According to rVV10, Sc₃CrO₆ in R3̄ has a total magnetic moment per formula unit of 3.0 μB.